Calculated properties

[DFT-PBE] Ba3Lu4O9 (R32, #155): unit cell volume (hexagonal axes) = 794.4 Å³, number of formula units Z = 3